First-principles data

When monoclinic Ca3Zn2Ge2 [C2/m, No. 12] is calculated with r²SCAN, the ħω_p is 3.41 eV, the RMS Fermi velocity is 5.38 ×10⁵ m/s, the product of electrical resistivity ρ and carrier mean free path λ is 24.5 ×10⁻¹⁶ Ω m², the minimum plasma frequency is 1.89 eV, the maximum plasma energy ħω_p is 4.31 eV and the product of resistivity and electron mean free path along the most favourable axis is 15.6 ×10⁻¹⁶ Ω m². We ran r²SCAN on tetragonal Ta2Pt9Cu [P4/mmm, No. 123] and found that its imaginary part of the interband dielectric function at 3 eV is 25 and its imaginary part of the interband dielectric function at 5 eV is 8.1. We ran r²SCAN on NaYPd6O8 [Pm-3] and found that its orbital-resolved DOS at EF for Y 4d (eV⁻¹ per Y atom) is 0.004, its orbital-resolved DOS at EF for Pd 4d (eV⁻¹ per Pd atom) is 0.28 and its orbital-resolved DOS at EF for O 2p (eV⁻¹ per O atom) is 0.053. When hexagonal PbS [P6_3/m, No. 176] is calculated with r2SCAN+rVV10, the average atomic basin volume of lead from Bader analysis is 27.3 Å3 and the average atomic basin volume of sulfur from Bader analysis is 31.4 Å3. When hexagonal Fe3(BO3)F3 [P6_3/m, No. 176] is calculated with r2SCAN+U, the theoretical bandgap energy is 3.01 eV. When the (100) facet of orthorhombic AlTa2O6 [Cmmm, No. 65] is calculated with r²SCAN, the γ_surf is 0.86 J/m². We ran HSE06+D3 on monoclinic C2ZnN2Te2 [C2/m, No. 12] (at p = 0.5 GPa) and found that its average volume per atom is 22.6 Å³ per atom. When orthorhombic Ru4Ni [Immm, No. 71] is calculated with r²SCAN, the mean density of states in a window of roughly ±0.2 eV centred on EF is 0.914 states/eV per atom. When D1a MoNi4 (T = 600 K) is calculated with r²SCAN (remark: metallic, and in good metals electrons carry most of the heat; by r2SCAN, their part is 22 W/(m K) at 300 K; the lattice part leaves out scattering by electrons, so may be too high), the phonon thermal conductivity (κph) is 9.4 W/m·K, the isotopically pure κph is 10 W/m·K, the lattice thermal conductivity at a crystallite size of 100 nm is 8.2 W/m·K, the lattice thermal diffusivity is 2.6 mm²/s, the heat capacity at constant volume (Cv) is 3.58 MJ/(m³ K) and the mode-heat-capacity-weighted average anharmonic linewidth as a percentage of frequency is 1.4. When monoclinic LaNiCu [C2/m, No. 12] is calculated with r²SCAN, the principal component of the electric field gradient at the lanthanum site is 5.63 ×10²¹ V/m², the asymmetry parameter of the electric field gradient at La is 0.00, the abs(CQ) for La is 28.0 MHz, the highest La NQR frequency is 6.01 MHz, the principal component of the electric field gradient at the nickel site is 5.51 ×10²¹ V/m² and the asymmetry parameter of the electric field gradient at Ni is 0.47. We ran r2SCAN+U on monoclinic MnPdAsO6 [C2/c, No. 15] (remark: may be too low, without LO-TO splitting) and found that its frequency of the highest phonon mode is 697 1/cm. When orthorhombic Hf3Zr7 [Immm, No. 71] is calculated with r²SCAN, the avg. Bader charge (Hf) is -0.70 e and the avg. Bader charge (Zr) is 0.30 e. We ran r2SCAN+U on monoclinic TiNb3O2Cl7 [C2/c, No. 15] and found that its μ0M is 0.039 T. We ran r²SCAN on monoclinic FePd4Au5 [C2/m, No. 12] and found that its average atomic basin volume of iron from Bader analysis is 11.0 Å3, its average atomic basin volume of palladium from Bader analysis is 15.6 Å3 and its average atomic basin volume of gold from Bader analysis is 17.3 Å3. We ran r²SCAN on hexagonal Zn4In2O7 [P6_3/mmc, No. 194] and found that its Pugh's ratio B/G is 3.15, its longitudinal sound velocity vL is 5.93 km/s, its speed of sound (transverse waves) is 2.80 km/s, its average sound velocity is 3.15 km/s, its Debye temp. is 403 K and its minimal lattice thermal conductivity (k_min) is 1.2 W/m·K. We ran r2SCAN+rVV10 on the MoGe2(101) [Pnma]/Cu(100) [Fm-3m] interface and found that its work of separation is 3.28 J/m², its minimum distance across the interface d_min is 2.32 Å and its contact potential difference Φ(MoGe2) − Φ(Cu) is 0.00790 eV. We ran r²SCAN on CrB-type SrGe (remark: without LO-TO splitting) and found that its highest phonon wavenumber at q = 0 (without LO–TO splitting) is 193 1/cm. We ran r²SCAN on rhombohedral MgZn2Rh3O8 [R-3m, No. 166] and found that its magnetization M is 0.00 μB/atom. When tetragonal TaNb5In2 [I4/mmm, No. 139] is calculated with PET-OMAD-S (machine-learned potential), the wavenumber of the lowest-lying optical phonon at the Brillouin zone centre (negative if imaginary) is 74.70 1/cm. When hexagonal Hf3Ni2CuZn3 [P-62m, No. 189] is calculated with r²SCAN, the orbital-resolved DOS at EF for Hf 5d (eV⁻¹ per Hf atom) is 0.96, the orbital-resolved DOS at EF for Ni 3d (eV⁻¹ per Ni atom) is 0.36, the orbital-resolved DOS at EF for Cu 3d (eV⁻¹ per Cu atom) is 0.10 and the orbital-resolved DOS at EF for Zn 3d (eV⁻¹ per Zn atom) is 0.014. When tetragonal SrMg30CrO32 [P4/mmm, No. 123] is calculated with r2SCAN+U, the convex hull distance ΔE_hull is 59 meV atom⁻¹ and the ρ_calc is 3.72 g/cm3. When CdPbSe2 [P4/mmm] is calculated with r²SCAN, the wavenumber of the lowest-lying optical phonon at the Brillouin zone centre (negative if imaginary) is 20.70 1/cm. We ran r²SCAN on tetragonal Mg5Pd4Pt [P4/mmm, No. 123] (+1.12% [100]/[001] shear strain) (remark: doubtful) and found that its mean density of states in a window of roughly ±0.2 eV centred on EF is 0.253 states/eV per atom. We ran r2SCAN+rVV10 on orthorhombic MgCl2·H2O [Pnma, No. 62] and found that its hydrostatic pressure coefficient of the energy gap is 130 meV/GPa, its theoretical derivative of the band gap with respect to ln V is -3.57 eV, its theoretical derivative of the smallest direct gap with respect to ln V is -3.57 eV and its inverse volume compressibility is 27.4 GPa. When monoclinic Sc4FeBi [C2/c, No. 15] is calculated with r²SCAN, the density of states at the Fermi level with spin-orbit coupling is 0.56 per eV per atom. We ran r2SCAN+rVV10 on the diamond-structured C(001)/Zn(0001) interface (remark: this method failed its lab check) and found that its work of separation is 1.91 J/m², its W_adh (upper limit 2 × metal surface energy) is 1.15 J/m² and its Young's contact angle is 0 °. When chalcopyrite AgGaSe2 is calculated with DD-r2SCANH, the theoretical smallest direct gap is 1.555 eV. In experiments on it, the band gap is 1.8 eV (chalcopyrite, 298 K). We ran r²SCAN on InSb-IV [Cmcm] and found that its superconducting pairing gap is 0.65 meV, its relative width of the superconducting gap distribution is 24 %, its London penetration length is 43 nm, its coherence length ξ is 180 nm, its Sommerfeld constant γ including the electron-phonon factor (1 + λ) is 3.6 mJ/(K² mol of formula units) and its total density of states at EF (spin up + spin down) is 0.40 per eV per atom. We ran r2SCAN+rVV10 on Pnma ZrPtGe(100) on Fd-3m YPt2(100) and found that its minimum distance across the interface d_min is 2.45 Å. We ran r2SCAN+rVV10 on BaAl2S4 [Cccm] and found that its elastic stiffness C44 is 20.7 GPa, its elastic stiffness C55 is 17.5 GPa and its elastic stiffness C66 is 24.9 GPa. When orthorhombic BaNb2O4 [Pbcm, No. 57] is calculated with HSE06, the magnetization M is 0.00 μB/atom. When trigonal SrIrIO6 [P312, No. 149] is calculated with r²SCAN, the r2SCAN band gap without spin-orbit coupling is 1.33 eV.